Calculated properties

* W2MoTe6 in P3m1: r2SCAN+rVV10 shifted to the HSE06 gap n(0) 3.72, ε$_{inf}$ 13.9, refractive index at 589 nm 4.60, birefringence Δn at long wavelengths 0.808, optical anisotropy Δn (589 nm) 1.356, photon energy hν at the 1 per micron onset of direct absorption 1.41 eV
* Li$_3$TlIn$_2$O$_6$ in C2/m, #12: r2SCAN formation enthalpy -1.70 eV/atom
* α-MgSO$_4$, scandium-for-magnesium substitution (Sc$_{\mathrm{Mg}}$), in the growth regime where the defect forms most readily: r2SCAN with HSE06 band edges defect formation energy of the +1 charge state for E$_F$ at the valence band edge -2.46 eV, defect formation energy of the 0 charge state for E$_F$ at the valence band edge 2.93 eV, defect formation energy of the -1 charge state for E$_F$ at the valence band edge 8.11 eV, defect formation energy of the -2 charge state for E$_F$ at the valence band edge 16.04 eV, defect formation energy of the -3 charge state for E$_F$ at the valence band edge 22.47 eV
* Nb$_2$Mo in I4/mmm, #139: r2SCAN (remark: metallic, and in good metals electrons carry most of the heat) κ$_e$ at 300 K (Wiedemann–Franz, PBEsol) 89 W/m·K, bulk-to-shear modulus ratio 3.77, longitudinal wave speed c$_L$ 5.49 km/s, transverse elastic wave velocity v$_t$ 2.43 km/s, average sound speed v$_{avg}$ 2.74 km/s, Debye temperature θ$_D$ 317 K, theoretical minimum κ$_L$ 0.87 W/m·K
* Nb$_3$Re$_2$N$_6$ in P$\bar{6}$m2, #187: r2SCAN formation enthalpy -0.51 eV/atom
* Y$_6$C$_2$NO$_3$ in C2/m, #12: SevenNet-0 (machine-learned potential) min. optical phonon freq. at Γ (imag. as negative) 107.3 cm^-1
* Tm2Mo3Si4 in P21/c: r2SCAN nearest-neighbour Si–Si distance 2.49 Å, shortest Mo–Si bond length 2.52 Å, shortest Tm–Si bond length 2.77 Å
* TlBiTe$_2$ in R$\bar{3}$m, #166: MS2 formation enthalpy -0.27 eV/atom
* BiMnIn$_2$S$_6$ in P$\bar{1}$, #2: r2SCAN cell volume per atom 24.1 Å3/atom
* VCoSi/CdSe (0001) contact: r2SCAN interface energy 1.58 J/m^2
* V$_4$AuGaC$_2$ in P$\bar{6}$m2, #187: r2SCAN principal EFG component V$_{zz}$ at the Ga site -13.7 ×10²¹ V/m², EFG asymmetry parameter η at the Ga site 0.00, magnitude of C$_Q$(Ga) 56.4 MHz, frequency of the uppermost Ga NQR line 28.2 MHz, EFG asymmetry parameter η at the C site 0.00
* Hf5MnZn4 in P4/mmm: PBEsol + spin-orbit coupling resistivity ρ at 300 K 41.0 μΩ-cm
* I4/mcm Fe2B(101) on P4/mmm K2PtCl4(111): r2SCAN+rVV10 minimum atom–atom distance between film and substrate 2.10 Å, potential step due to the interface dipole 0.35 eV
* glassy antimony-sulfur (38 at.% Sb and 62 at.% S): r2SCAN+rVV10 (remark: this method failed its lab check; its conductivities tend to be low) coefficient of thermal diffusivity at 300 K 0.156 mm²/s
* RbBiTe$_2$ in R$\bar{3}$m, #166: r2SCAN calculated bandgap energy 1.36 eV
* Rh$_7$Ir$_5$ in Cmmm, #65: r2SCAN theoretical density 16.72 g/cm3, energy relative to the most stable decomposition products 4 meV per atom, cohesive energy E$_c$ 6.16 eV/atom, electronic DOS g(E$_F$) 1.10 per eV per atom